Simulation summary

| Crystal | Symmetry | Functional | Result |
|---|---|---|---|
| Bi12PtCl12 | P1, no. 1 | r²SCAN+rVV10 | VBM-referenced center of mass of the occupied Cl 3p partial DOS -3.73 eV |
| RbCdScSe3 | P21/m, no. 11 | r²SCAN+rVV10 | VBM-referenced center of mass of the occupied Se 4p partial DOS -1.85 eV |